Simulation summary

According to DFT (PBEsol), Ti₂CuAl₃ (R-3m) (+2.25% biaxial strain in the (11-20) plane) has a volume of 15.4 Å³/atom.
At the r2SCAN+rVV10 level, C₁₆H₁₆BrNO₅ (P2₁) shows an energy above hull of 293 meV/atom, a cohesive energy of 4.87 eV/atom and a density of 1.72 g/cm³.
According to hybrid DFT (HSE06), the (010) CsPdBr₃ surface (C2/m) (10.7 Å film) has a surface ionization energy of 7.16 eV.
According to r2SCAN with HSE06 band edges, carbon on the phosphorus site in Ca₂CuZn₂P₃ (P6₃/mmc) (site 4f at 1/3 2/3 0.07) has a transition level above valence band (0/-1) of 0.02 eV and a transition level below conduction band (0/-1) of 0.87 eV.
At the r2SCAN+rVV10 level, CeNpAsO (P2₁) shows a states at the Fermi level of 0.67 per eV per atom.
At the vdW-DF level, the (010) surface of Nb5Ge (Cmmm) (13.5 Å film) shows a calculated band gap of 0.00 eV.
At the r2SCAN+U level, Ba2LaMoO6 (P21/c) shows a bulk modulus of 128 GPa.
According to DFT (r2SCAN), Sr10N5Br4Cl (R-3m) has an electrons per atom (filled shells, N 2p) of 4.9, a band centre from the valence band top (filled shells, N 2p) of -0.31 eV, an electrons per atom (filled shells, Br 4p) of 5.7, a band centre from the valence band top (filled shells, Br 4p) of -4.17 eV, an electrons per atom (filled shells, Cl 3p) of 5.8 and a band centre from the valence band top (filled shells, Cl 3p) of -4.88 eV.
At the PBE0 level, Be₈CoAl₈Si₇N₂₄ (P1) shows a density of 3.36 g/cm³ and an energy above competing phases of 93 meV/atom.
According to r2SCAN+rVV10, CdSbS₂Br (C2/m) (at 300 K) has a median speed (heat carriers along the best direction) of 1.4 km/s and a median lifetime (heat carriers along the best direction) of 3.6 ps.
According to r2SCAN+rVV10, the (100) SrCuNiF₆ surface (C2) (8.1 Å film) has a surface electron affinity of 5.56 eV.
According to DFT (r2SCAN), cubic perovskite calcium manganese oxide (remark: not the ground state) has a density of 4.574 g/cm³, a mean distance to the nearest neighbour of 2.020 Å, a lattice constant a of 3.731 Å and a mean distance from the Mn site to its 6 nearest neighbours of 1.865 Å.